{"formula": "Pd3RhCo6", "sg": "Amm2", "xc": "PBEsol", "ΔE_mix vs. I4/mmm Rh2Co3 and I4/mmm Pd2Co3 [meV atom⁻¹]": 18.32, "Poisson's ratio (Hill)": 0.307, "isotropic aggregate VP [km/s]": 5.814, "aggregate shear-wave velocity VS [km/s]": 3.066, "Debye temperature ΘD from the average sound velocity [K]": 444.1}